PBEsol+DMFT predicts that D03 Fe3Al has a highest long-lived on-site d-electron moment in the paramagnetic (PM) phase of 2.208 Bohr magnetons and a largest instantaneous d-electron local moment of 2.537 Bohr magnetons. DFT-r2SCAN predicts that Fe(SCN)2 in #12 has a total magnetic moment per atom of 0.00 μ_B/atom. r2SCAN with spin–orbit coupling gives free carriers (electrons) in PtS2 in #166 (remark: The undoped crystal's own electrons and holes change the coefficient by 10 μV/K or more up to 10¹⁸ per cm³ at 900 K, and the second set's often at heavier doping and lower temperature too. Those values hang on the gap, and on giving electrons and holes the same relaxation time. r2SCAN usually makes a gap too narrow. HSE06 gives these bands a gap of 1.77 eV) a highest power factor normalised by the relaxation time at 300 K with a Seebeck coefficient of magnitude no less than 100 microvolts per K of 31 ×10¹⁰ W/(m K² s). DFT-r2SCAN gives NiIrGe2 in #31 a mean atomic volume of 14.6 Å3/atom. Boltzmann equation in r2SCAN, with Mg's mass set to 65 predicts that BaMg2Bi2 in #164 (temperature: 300, mass of: Mg, mass: 65.0) has a 4-phonon to total scattering rate ratio τ_4ph⁻¹/τ_tot⁻¹ for heat-carrying modes with one element's mass rescaled (phonon BTE, r2SCAN, 300 K) of 7.2 %, a κ-weighted median phonon MFP at 300 K with mass substitution on one element (Boltzmann transport, r2SCAN meta-GGA) of 27.6 nm, a lattice thermal conductivity along the a axis at 300 K from the Boltzmann transport equation in r2SCAN with the atomic mass of one element changed of 3.55 W/(m K), a phonon thermal conductivity along the b axis at T = 300 K from r²SCAN Boltzmann transport calculations with the mass of one atomic species modified of 3.55 W/(m K) and a κph ∥ c (300 K, phonon BTE, DFT-r2SCAN, modified mass for one element) of 3.22 W/(m K). DFT-r2SCAN predicts that Na2Mg2AsP in P-4m2 (on the lattice of Na2Cd2AsP) has an average electron effective mass of 0.15 m_e. r2SCAN with HSE06's shift gives non-crystalline SiN0.639 (mass density 2.563 g cm⁻³) (remark: a learned potential made the glass; this method failed a lab check: refractive index) a refractive index at a wavelength of 633 nm of 3.028. DFT-r2SCAN gives KYHfS4 in Pmma a formation energy from the elements of -1.96 eV per atom. DFT-r2SCAN gives SrRh4P3 in #123 a mean atomic volume of 16.6 Å3/atom. HSE06 with spin–orbit coupling predicts that electrons in KMgAsO4·6H2O in Pmn21 has a peak thermoelectric power factor per relaxation time at 300 K of 3.0 ×10¹⁰ W/(m K² s), a peak thermoelectric power factor per relaxation time at 600 K of 8.4 ×10¹⁰ W/(m K² s) and a peak thermoelectric power factor per relaxation time at 900 K of 15 ×10¹⁰ W/(m K² s). DFT-r2SCAN gives Sc11Cu4Al9 in Cmmm a density of 3.75 g/cm3, an energy relative to the most stable decomposition products of 2 meV per atom, an E_coh of 4.30 eV per atom and a N(EF) of 0.58 per eV per atom. a learned potential (on structures that it relaxed and DFT didn't) predicts that Y2Fe2Ni15 in #166 (ion: Ni, by: vacancy, directions: 1) has a Ni vacancy migration barrier along the lowest-energy path (machine-learning potential) of 0.96 eV.